DFT results

| compound | symmetry | system | functional | result |
|---|---|---|---|---|
| MgZr2N | R3m, #160 | - | DFT-LDA | density of states within about 0.2 eV of the Fermi energy 0.727 states/eV per atom; Fermi-surface average of v_F 3.144 10⁵ m/s |
| Co5AlCu | I4mm, #107 | on the lattice of Co5NiCu | DFT (r2SCAN) | density of states within about 0.2 eV of the Fermi energy 0.691 states/eV per atom; degree of spin polarisation around E_F -59.28 %; largest local magnetic moment (spin contribution) 1.850 μ_B |
| Gd3Sn7 | Cmmm | (001) surface, ending in GdSn4 over Gd2Sn3 and, on the other side, ending in Gd2Sn3 over GdSn4 | DFT (r2SCAN) | mean specific surface energy 0.91 J m⁻²; tensile surface stress averaged over both faces and all in-plane directions 1.2 N/m |
| MnPtO4 | P2_1/c, #14 | - | r²SCAN+U | Mn-site μ_spin magnitude (incl. SOC) 2.57 μ_B |
| Be3P2 | P4_2/nmc, #137 | at 600 K | DFT (r2SCAN) | 50% quantile of the κ_L-weighted phonon frequency distribution for a 100 nm grain size 127 cm⁻¹; 90% quantile of the κ_L-weighted phonon frequency distribution for a 100 nm grain size 227 cm⁻¹ |
| La3AgGeS7 | P6_3, #173 | holes | HSE06 with spin–orbit coupling | S at carrier concentration 1e+18 cm⁻³ and T = 600 K 672 μV K⁻¹; S at carrier concentration 1e+19 cm⁻³ and T = 600 K 474 μV K⁻¹; S at carrier concentration 1e+20 cm⁻³ and T = 600 K 281 μV K⁻¹; S at carrier concentration 1e+21 cm⁻³ and T = 600 K 107 μV K⁻¹ |
| InSbS3 | Cmc2_1, #36 | - | PET-OMat-S+D3(BJ) (machine-learned potential) | lowest zone-center optical phonon frequency (negative if imaginary) 34.80 cm⁻¹ |
| Cs2RbBr3 | P-3m1 | - | r²SCAN+rVV10 shifted to the HSE06 gap | threshold energy for direct absorption of 1 per micrometer 5.56 eV; calculated absorption onset relative to the band gap 0.02 eV; threshold energy for direct absorption of 10 per micrometer 6.21 eV; linear absorption coefficient (direct transitions, 589 nm) 0.00 per μm; ideal solar cell efficiency for a 0.5 μm thick absorber with direct absorption only 0.0 % |
| BeCd3S4 | I-42m, #121 | -1% uniaxial strain along [110] | DFT (PBEsol) | calculated E_gap 1.60 eV |
| Ac2NI2Cl | Ibam | - | r²SCAN+rVV10 | average on-site force constant of Ac 143 N/m; average on-site force constant of N 144 N/m; average on-site force constant of I 45 N/m; average on-site force constant of Cl 76 N/m |
| Sr2AuGa | P21/m | - | DFT (r2SCAN) | elastic stiffness constant C11 57.0 GPa; elastic stiffness constant C12 33.4 GPa; elastic stiffness constant C13 20.1 GPa; elastic stiffness constant C22 54.9 GPa; elastic stiffness constant C23 30.5 GPa; elastic stiffness constant C33 50.6 GPa |
| BaMg30FeO32 | P4/mmm | - | r²SCAN+U | energy above the convex hull 90 meV atom⁻¹; mass per unit volume 3.80 g/cc |